With r²SCAN, we obtain for YZr3O3N3 (I2_13, no. 199) a ΔEf of -2.72 eV per atom.
Calculations on TbSeI (Pmmn, no. 59) with rev-vdW-DF2 yield a ΔEf of -1.70 eV per atom.